{"formula": "V5Al3", "sg": "I4/mmm", "xc": "r²SCAN", "unit cell volume (Z = 2) [Å³]": 225.8}
{"formula": "CsZrI₂F₅", "sg": "P2/m, No. 10", "xc": "r2SCAN+rVV10", "unit cell volume [Å³]": 238.6, "number of atoms in the cell": 9}
{"formula": "W₂S₃Se", "sg": "Pm, No. 6", "xc": "PBE+D3(BJ)", "cell volume (12 atoms) [Å³]": 216.9, "volume per atom [Å³]": 18.08}
{"formula": "AgBS₂", "sg": "I4̄2d, No. 122", "xc": "r²SCAN", "unit cell volume [Å³]": 258.1, "number of formula units Z": 4}
{"formula": "In₂TeS₄", "sg": "I4/m, No. 87", "xc": "r2SCAN+rVV10", "volume of the unit cell [Å³]": 357.7, "number of formula units Z": 2}
{"formula": "CuAlTe2", "sg": "I-42d", "xc": "r2SCAN-L", "unit cell volume [Å³]": 439.7, "number of formula units Z": 4, "volume per atom [Å³]": 27.48}
{"formula": "CdSn4Te5", "sg": "I4", "xc": "MACE-MPA-0 (machine-learned potential)", "volume of the unit cell (Z = 2) [Å³]": 639.5}
{"formula": "MgZn₂S₂Se", "sg": "P3m1, No. 156", "xc": "revPBE", "cell volume [Å³]": 137.1, "number of formula units Z": 1}